{"formula": "In2ZnNb3", "sg": "P4/mmm, tetragonal", "case": "at 12 GPa", "xc": "DFT-r2SCAN", "remark": "doubtful", "average DOS within approximately ±0.2 eV of the Fermi level [states/eV per atom]": 0.362}
{"formula": "ZnAgZr2", "sg": "P4/mmm, tetragonal", "xc": "mBEEF", "average DOS within approximately ±0.2 eV of the Fermi level [states/eV per atom]": 0.974, "Fermi-surface average of v_F [10⁵ m/s]": 3.559}
{"formula": "Y2LaCaTe4", "sg": "P2/m, monoclinic", "case": "-0.8% uniaxial strain along [001]", "xc": "DFT-r2SCAN", "average DOS within approximately ±0.2 eV of the Fermi level [states/eV per atom]": 0.526, "strain energy per atom [meV atom⁻¹]": 0.330, "tension-positive uniaxial stress [GPa]": -0.410}
{"formula": "Rh2KP2", "sg": "I4/mmm, tetragonal", "xc": "DFT-PBEsol", "average DOS within approximately ±0.2 eV of the Fermi level [states/eV per atom]": 0.297, "direction-averaged Drude plasma frequency [eV]": 3.508, "ab-plane unscreened plasma frequency [eV]": 4.194, "Drude ħω_p (c-axis component) [eV]": 1.322, "orientation-averaged ρλ product [10⁻¹⁶ Ω m²]": 23.38, "basal-plane ρλ [10⁻¹⁶ Ω m²]": 16.32}
{"formula": "TaSnTiS6", "sg": "P3m1, trigonal", "case": "+0.5% uniaxial strain along [11-20]", "xc": "rVV10", "average DOS within approximately ±0.2 eV of the Fermi level [states/eV per atom]": 0.343, "strain energy per atom [meV atom⁻¹]": 0.212, "tension-positive uniaxial stress [GPa]": 0.617}
{"formula": "Au3Co3Fe", "sg": "Cm, monoclinic", "case": "-1.5% uniaxial strain along [100]", "xc": "DFT-HSE06", "average DOS within approximately ±0.2 eV of the Fermi level [states/eV per atom]": 0.310, "spin polarization near the Fermi level [%]": -29.78, "maximum local spin moment [Bohr magnetons]": 3.325}
{"formula": "Ag5Ti2", "sg": "R-3m, rhombohedral", "case": "at 12 GPa", "xc": "DFT-PBEsol", "average DOS within approximately ±0.2 eV of the Fermi level [states/eV per atom]": 0.562}
{"formula": "Mn2YGeSi (100)", "sg": "I4mm, tetragonal", "case": "5.8 Å film", "xc": "DFT-HSE06", "average DOS within approximately ±0.2 eV of the Fermi level [states/eV per atom]": 0.396, "spin polarization near the Fermi level [%]": -0.93, "maximum local spin moment [Bohr magnetons]": 3.687}
{"formula": "AlB3N2P2", "sg": "Pmm2", "xc": "DFT-HSE06", "average DOS within approximately ±0.2 eV of the Fermi level [states/eV per atom]": 0.104}
{"formula": "NiPd2Sb4", "sg": "R-3m, rhombohedral", "xc": "r2SCAN+rVV10", "average DOS within approximately ±0.2 eV of the Fermi level [states/eV per atom]": 0.492}
{"formula": "Al5Rh4Nb (110)", "sg": "P4/mmm, tetragonal", "case": "6.3 Å film", "xc": "DFT-PBEsol", "average DOS within approximately ±0.2 eV of the Fermi level [states/eV per atom]": 0.621}
{"formula": "CrMnAl2", "sg": "P4mm", "case": "(110) surface, 4.1 Å film", "xc": "optB86b-vdW", "average DOS within approximately ±0.2 eV of the Fermi level [states/eV per atom]": 1.100, "spin polarization near the Fermi level [%]": 15.12, "maximum local spin moment [Bohr magnetons]": 0.282}
{"formula": "NiPtFe3Mn", "sg": "Pmm2, orthorhombic", "case": "at 5 GPa", "xc": "SOGGA", "remark": "doubtful", "average DOS within approximately ±0.2 eV of the Fermi level [states/eV per atom]": 0.945, "spin polarization near the Fermi level [%]": -13.33, "maximum local spin moment [Bohr magnetons]": 2.560}
{"formula": "BaZnSiGe2", "sg": "I4mm", "xc": "LAK", "average DOS within approximately ±0.2 eV of the Fermi level [states/eV per atom]": 0.266}
{"formula": "PdPtZr2", "sg": "Cmmm, orthorhombic", "xc": "TM", "average DOS within approximately ±0.2 eV of the Fermi level [states/eV per atom]": 1.080, "Fermi-surface average of v_F [10⁵ m/s]": 4.293}
{"formula": "VTiMnO4", "sg": "Cm, monoclinic", "xc": "DFT-PBEsol", "remark": "not the ground state", "average DOS within approximately ±0.2 eV of the Fermi level [states/eV per atom]": 0.617, "spin polarization near the Fermi level [%]": 48.26, "maximum local spin moment [Bohr magnetons]": 4.170}
{"formula": "SnTaTi2", "sg": "Ama2, orthorhombic", "xc": "DFT-r2SCAN", "average DOS within approximately ±0.2 eV of the Fermi level [states/eV per atom]": 1.377}
{"formula": "fluorite-type NiSi2", "case": "-1.5% biaxial strain in the (001) plane", "xc": "DFT-r2SCAN", "average DOS within approximately ±0.2 eV of the Fermi level [states/eV per atom]": 0.269, "Fermi-surface average of v_F [10⁵ m/s]": 6.666, "⟨σ_∥⟩ (tension positive) [GPa]": -2.130}
{"formula": "ZrTiCN", "sg": "R3m, rhombohedral", "case": "-0.8% uniaxial strain along [1-100]", "xc": "DFT-PBEsol", "average DOS within approximately ±0.2 eV of the Fermi level [states/eV per atom]": 0.300, "Fermi-surface average of v_F [10⁵ m/s]": 6.628, "strain energy per atom [meV atom⁻¹]": 0.932, "tension-positive uniaxial stress [GPa]": -3.430}
{"formula": "K2NaCdF6", "sg": "I4/m", "case": "(100) surface, 9.0 Å film", "xc": "HISS", "remark": "doubtful: the average over energy may be far from the value at the Fermi level itself, and can even change the other way", "average DOS within approximately ±0.2 eV of the Fermi level [states/eV per atom]": 0.820}
{"formula": "Al2NiSc", "case": "(001) surface slab, about 13 Å thick", "xc": "SCAN+rVV10", "remark": "doubtful: the average over energy may be far from the value at the Fermi level itself, and can even change the other way", "average DOS within approximately ±0.2 eV of the Fermi level [states/eV per atom]": 0.507}
{"formula": "Sn2SiPTe2", "sg": "P-4m2, tetragonal", "xc": "rVV10", "average DOS within approximately ±0.2 eV of the Fermi level [states/eV per atom]": 0.553}
{"formula": "RuAg3", "sg": "P-6m2", "case": "on the lattice of RuRh3", "xc": "DFT-r2SCAN", "average DOS within approximately ±0.2 eV of the Fermi level [states/eV per atom]": 0.442, "Fermi-surface average of v_F [10⁵ m/s]": 7.129, "spin polarization near the Fermi level [%]": -29.56}
{"formula": "ScZnGa", "sg": "P-62m", "xc": "DFT-r2SCAN", "average DOS within approximately ±0.2 eV of the Fermi level [states/eV per atom]": 0.566}
{"formula": "W2IrNi", "sg": "P4/mmm", "case": "on the lattice of W2IrRh", "xc": "DFT-PBEsol", "average DOS within approximately ±0.2 eV of the Fermi level [states/eV per atom]": 0.874, "Fermi-surface average of v_F [10⁵ m/s]": 3.892}
{"formula": "ordered Sr0.5Ca0.5AuGa", "sg": "P-3m1, trigonal", "xc": "LDA (VWN)", "remark": "doubtful: the k-mesh, or the interpolation on it, may be too coarse", "average DOS within approximately ±0.2 eV of the Fermi level [states/eV per atom]": 0.584}
{"formula": "Y2PtAl", "sg": "Amm2", "case": "on the lattice of La2PtAl", "xc": "DFT-PBEsol", "average DOS within approximately ±0.2 eV of the Fermi level [states/eV per atom]": 1.071, "Fermi-surface average of v_F [10⁵ m/s]": 2.786, "direction-averaged Drude plasma frequency [eV]": 3.274, "orientation-averaged ρλ product [10⁻¹⁶ Ω m²]": 14.61}
{"formula": "Ag4ScY", "sg": "C2/m, monoclinic", "xc": "WC", "average DOS within approximately ±0.2 eV of the Fermi level [states/eV per atom]": 0.406}
{"formula": "Au2SbTe", "sg": "P-6m2, hexagonal", "xc": "r2SCAN+SOC", "average DOS within approximately ±0.2 eV of the Fermi level [states/eV per atom]": 0.446}
{"formula": "Co2YCaSi", "sg": "Imm2, orthorhombic", "xc": "DFT-r2SCAN", "average DOS within approximately ±0.2 eV of the Fermi level [states/eV per atom]": 0.521, "G_VRH [GPa]": 35.43, "Young's modulus E in the Hill approximation [GPa]": 92.59, "Poisson's ratio (Voigt–Reuss–Hill average)": 0.307, "polycrystalline longitudinal sound velocity [km s⁻¹]": 5.004, "transverse elastic wave velocity in the polycrystal [km s⁻¹]": 2.642}
{"formula": "In6Ir", "sg": "P4/mmm, tetragonal", "case": "-3% biaxial strain in the (001) plane", "xc": "mBEEF", "average DOS within approximately ±0.2 eV of the Fermi level [states/eV per atom]": 0.456}
{"formula": "TiPdAu2", "sg": "Pmmn", "case": "(100) surface, 9.4 Å film", "xc": "TM", "average DOS within approximately ±0.2 eV of the Fermi level [states/eV per atom]": 0.764}